When RhPt2Ni2Al5 (space group P4/mmm) is calculated with PET-OMat-S (machine-learned potential), the polycrystalline shear modulus in the Voigt-Reuss-Hill approximation is 53.32 GPa, the aggregate Young's modulus Y (VRH) is 145.1 GPa, the elastic constant C11 is 200.4 GPa, the elastic constant C12 is 156.3 GPa, the elastic constant C13 is 157.7 GPa and the elastic constant C33 is 216.1 GPa.